Simulation summary

1. a-O0.4545Si0.3636N0.1818, N self-interstitial, avg. over sites: HSE (remark: this method missed its lab check in oxides; a learned potential made the glass; HSE06 spreads holes too much in silica) vertical trap level above the valence band edge for q = +1 → 0 2.95 eV, vertical charge transition level below the CBM, charge +1 to 0 2.50 eV, vertical trap level above the valence band edge for q = 0 → -1 4.58 eV, vertical charge transition level below the CBM, charge 0 to -1 0.88 eV, vertical trap level above the valence band edge for q = -1 → 0 1.31 eV, vertical charge transition level below the CBM, charge -1 to 0 4.11 eV
2. a-O0.6Y0.4, Yb incorporated on the Y site, avg. over sites: HSE (remark: this method missed its lab check; a learned potential made the glass; often inside a band) vertical trap level above the valence band edge for q = 0 → -1 5.54 eV, vertical charge transition level below the CBM, charge 0 to -1 -0.34 eV
3. a-O0.6La0.4, interstitial Co atom, avg. over sites: HSE (remark: this method missed its lab check; a learned potential made the glass; only 2 of 5 sites gave a value) vertical trap level above the valence band edge for q = +2 → +1 4.32 eV, vertical charge transition level below the CBM, charge +2 to +1 0.43 eV
4. a-O0.5556Na0.2222Si0.2222, Cr incorporated on the Si site, avg. over sites: HSE (remark: this method missed its lab check; a learned potential made the glass; HSE06 spreads holes too much in silica; only 3 of 6 sites gave a value) vertical trap level above the valence band edge for q = 0 → +1 0.28 eV, vertical charge transition level below the CBM, charge 0 to +1 5.00 eV
5. a-O0.6667Ti0.3333, Sc incorporated on the Ti site, avg. over sites: HSE (remark: this method missed its lab check; a learned potential made the glass; only 3 of 6 sites gave a value) vertical trap level above the valence band edge for q = 0 → -1 2.85 eV, vertical charge transition level below the CBM, charge 0 to -1 1.40 eV
6. amorphous TeO2, Ge on Te's site, mean over sites: HSE (remark: this method missed its lab check; a learned potential made the glass; only 2 of 6 sites gave a value) vertical trap level above the valence band edge for q = -1 → 0 0.30 eV, vertical charge transition level below the CBM, charge -1 to 0 3.59 eV, vertical trap level above the valence band edge for q = -1 → -2 3.30 eV, vertical charge transition level below the CBM, charge -1 to -2 0.59 eV, vertical trap level above the valence band edge for q = -2 → -1 0.21 eV, vertical charge transition level below the CBM, charge -2 to -1 3.67 eV
7. a-O0.6La0.2Al0.2, N incorporated on the O site, avg. over sites: HSE (remark: this method missed its lab check; a learned potential made the glass) vertical trap level above the valence band edge for q = 0 → -1 3.37 eV, vertical charge transition level below the CBM, charge 0 to -1 1.89 eV, vertical trap level above the valence band edge for q = -1 → 0 0.72 eV, vertical charge transition level below the CBM, charge -1 to 0 4.55 eV